Simulation summary

At the r2SCAN+rVV10 level, trisodium dithiophosphate (Pca21) shows a cell volume V (Z = 4) of 560.6 Å³.
At the GFN1-xTB (tight binding) level, ScGa4AlP6 (P3m1) shows a unit cell volume of 263.6 Å³, a number of atoms in the cell of 12 and a volume per atom of 21.97 Å³.
According to SevenNet-0 (machine-learned potential), Pb2Pd3Ge (R-3m) has a cell volume (hexagonal axes, Z = 3) of 354.5 Å³ and a volume per atom of 19.69 Å³.
According to PET-OMat-S (machine-learned potential), RbUAuTe3 (Cmcm) has a unit cell volume of 844.2 Å³ and a number of formula units Z of 4.
According to r2SCAN+rVV10, lanthanum copper oxytelluride (P4/nmm) has a cell volume V (Z = 2) of 161.2 Å³.
According to r2SCANh, LiNb2O5 (P21/c) has a unit cell volume of 371.5 Å³, a number of atoms in the cell of 32 and a volume per atom of 11.61 Å³.
According to PBEsol, ordered W0.5Mo1.5Nb (Amm2) has a unit cell volume (12 atoms) of 192.4 Å³.
At the r2SCAN level, ScZrRuCu (F-43m) shows a unit cell volume of 272.0 Å³, a number of atoms in the cell of 16 and a volume per atom of 17.00 Å³.
At the r2SCAN+rVV10 level, CuAuAsP3 (P-1) shows a cell volume V of 213.7 Å³, a number of atoms in the cell of 12 and a volume per atom of 17.81 Å³.
According to r2SCAN, Zr10Ni4Pt6In6Sb3Te (P1) has a unit-cell volume of 621.6 Å³ and a number of formula units Z of 1.
At the r2SCAN level, titanium(III) oxyfluoride (Pmmn) shows a unit cell volume of 69.06 Å³, a number of atoms in the cell of 6 and a volume per atom of 11.51 Å³.
According to PBE, Co5SiC2 (I4/mcm) has a cell volume V of 294.1 Å³, a number of atoms in the cell of 32 and a volume per atom of 9.190 Å³.
According to HSE12s, L12 Pt3Sn has a volume of the conventional unit cell (4 atoms) of 64.30 Å³.
According to PET-MAD-S 1.6 (machine-learned potential), MgCdSTe (P3m1) has a volume of the conventional unit cell of 116.1 Å³ and a number of formula units Z of 1.
According to PBEsol, ZnSc2S4 (Fd-3m) has a unit cell volume (56 atoms) of 1125 Å³ and a volume per atom of 20.10 Å³.
At the LDA level, InGeGaTe3 (C2) shows a unit-cell volume (Z = 2) of 313.4 Å³.
According to r2SCAN, ScHfCu2Ge2 (P3m1) has a cell volume of 96.30 Å³ and a number of atoms in the cell of 6.
At the r2SCAN+rVV10 level, Sc2HfPt3SnSb2 (I-4m2) shows a conventional cell volume of 380.3 Å³ and a number of formula units Z of 2.
At the GFN1-xTB (tight binding) level, Ga4PAs3 (Amm2) shows a volume of the unit cell (16 atoms) of 377.9 Å³.
According to PET-OMAD-S (machine-learned potential), Ti6ZnSi (Pm-3) has a cell volume V (8 atoms) of 121.5 Å³.
According to r2SCAN+U, Ba4NiO5 (Immm) has a unit cell volume (Z = 2) of 368.4 Å³.
At the r2SCAN level, zinc-blende GaP (F-43m) shows a unit cell volume (Z = 4) of 161.8 Å³.
According to r2SCAN+U, Na2UF8 (I4/mmm) has a unit-cell volume (22 atoms) of 316.4 Å³.
At the MACE-MPA-0 (machine-learned potential) level, Ni2AuBi (F-43m) shows a volume of the unit cell of 274.7 Å³ and a number of atoms in the cell of 16.